| crystal | symmetry | theory | energy above hull [meV/atom] | cohesive energy [eV/atom] | states at Fermi level [per eV per atom] | unenhanced Sommerfeld coefficient [mJ/(mol K²)] | density [g/cm³] | formation energy with spin-orbit coupling [eV/atom] |
|---|---|---|---|---|---|---|---|---|
| hexagonal Sr₂Pt₆Ge₃ | P-62m, #189 | r2SCAN meta-GGA | 84 | 5.20 | 0.40 | 10.4 | 12.25 | -0.682 |
| Pu3CSb | Pm-3m | r2SCAN meta-GGA | 0.0 | 4.62 | 1.94 | 22.85 | 12.05 | -0.630 |
| Ag5Au4Zn | P-1 | r2SCAN meta-GGA | 19 | 3.04 | 0.26 | 6.2 | 13.57 | -0.085 |
| tetragonal La₄Sn₂Sb | I-42d, #122 | r2SCAN meta-GGA | 2 | 4.61 | 0.85 | 13.93 | 6.44 | -1.069 |